Q: What does r2SCAN meta-GGA give for S in an interstitial position (S$_\text{i}$) in AlRuO$_{4}$ (P2$_{1}$/c)?
A: The lattice volume expansion due to a single sulfur interstitial is 16.4 Å³ and the Δμ$_{tot}$ of the cell upon incorporation of a single S atom is 2 Bohr magnetons.